{"formula": "50Bi2O3-50La2O3 glass (mol%)", "xc": "r2SCAN+rVV10", "remark": "a learned potential made the glass; this method failed its lab check; its conductivities tend to be low", "Allen-Feldman thermal conductivity (600 K) [W/(m K)]": 0.603}
{"formula": "IrPSe", "sg": "Pca2_1, #29", "xc": "r2SCAN shifted to the HSE06 gap", "refractive index at long wavelengths": 3.59, "electronic permittivity": 12.9, "refractive index at 589 nm": 3.99, "birefringence at long wavelengths": 0.073, "birefringence at 589 nm": 0.136, "onset of direct absorption at 1 per μm [eV]": 2.85}
{"formula": "La5YS6", "sg": "C2/m, #12", "xc": "r²SCAN", "elastic constant (C44) [GPa]": 67.8, "elastic constant (C55) [GPa]": 66.9, "elastic constant (C66) [GPa]": 45.9, "elastic constant (C15) [GPa]": -30.6, "elastic constant (C25) [GPa]": 30.9, "elastic constant (C35) [GPa]": 0.2}
{"formula": "Ag8SiS6", "sg": "Pna2_1, #33", "xc": "rev-vdW-DF2", "remark": "it relaxed far from the starting structure", "formation energy [eV/atom]": -0.2}
{"formula": "InSb", "case": "+2% [110] uniaxial strain", "xc": "PBEsol", "lowest optical phonon at the zone centre (negative if imaginary) [cm⁻¹]": 170.0, "mean lattice thermal conductivity at 300 K [W/(m K)]": 13.37, "mean lattice thermal conductivity at 300 K with a single isotope of each element [W/(m K)]": 13.45, "experimental value": "unstrained InSb (F-43m): thermal conductivity 0.166 W/(cm K) (298 K)"}
{"formula": "La2SeSF2", "sg": "P4mm, #99", "xc": "r²SCAN", "remark": "signs depend on the cell's orientation", "electrons' part of the Pockels coefficient (r13) [pm/V]": -0.26, "electrons' part of the Pockels coefficient (r33) [pm/V]": 0.08, "electrons' part of the Pockels coefficient (r51) [pm/V]": -0.33}
{"formula": "Ca2SiO4", "sg": "P2_1/c, #14", "case": "at T = 300 K", "xc": "r²SCAN", "lattice thermal conductivity within one 100 nm grain (a) [W/(m K)]": 3.3, "lattice thermal conductivity within one 100 nm grain (b) [W/(m K)]": 2.8, "lattice thermal conductivity within one 100 nm grain (c) [W/(m K)]": 3.1}
{"formula": "ordered LiHf0.5Ti0.5PtGa", "sg": "P-4m2, #115", "xc": "r2SCAN shifted to the HSE06 gap", "theoretical onset above band gap [eV]": 0.40, "onset of direct absorption at 10 per μm [eV]": 2.24, "direct absorption at 589 nm [per μm]": 0.77, "efficiency of an ideal solar cell 0.5 μm thick by direct absorption [%]": 16.4}
{"formula": "P-62m TaN(11-20) on Fm-3m Al(100)", "xc": "r2SCAN+rVV10", "shortest distance across [Å]": 1.91}
{"formula": "YTaN2", "sg": "R-3m, #166", "xc": "HSE06", "theoretical band gap [eV]": 0.0}
{"formula": "C11H9N5S", "sg": "P-1, #2", "xc": "r2SCAN+rVV10", "energy above hull [meV/atom]": 277, "cohesive energy [eV/atom]": 5.02, "density [g/cm³]": 1.46}
{"formula": "BeZn3S4", "sg": "P-43m, #215", "xc": "PBEsol", "formation energy [eV/atom]": -0.9}
{"formula": "MgAuAl", "sg": "Pnma, #62", "xc": "r²SCAN", "colour CIELAB (L*)": 83, "colour CIELAB (a*)": 4, "colour CIELAB (b*)": 2, "colour CIELAB (C*)": 4}
{"formula": "RbIn2GaI4", "sg": "P2/m, #10", "xc": "PBEsol", "density [g/cm³]": 4.605, "mean distance to the nearest neighbour [Å]": 3.382, "lattice constant a [Å]": 8.374, "lattice constant b [Å]": 4.830, "lattice constant c [Å]": 8.428, "β of the conventional cell [°]": 109.3}
{"formula": "chalcopyrite BeSiN2", "xc": "evGW0", "theoretical band gap [eV]": 5.9}
{"formula": "YAsS", "sg": "Pnma, #62", "xc": "r²SCAN", "mean on site force constant (Y) [N/m]": 125, "mean on site force constant (As) [N/m]": 107, "mean on site force constant (S) [N/m]": 119}